AM05 predicts that TiAg3 in P63/mmc has a volume of the unit cell of 133.1 Å³ and a number of atoms in the cell of 8.
MACE-MPA-0 (machine-learned potential) predicts that intermetallic Au3AgCu2 in No. 123 has a volume of the unit cell of 96.41 Å³ and a number of formula units Z of 1.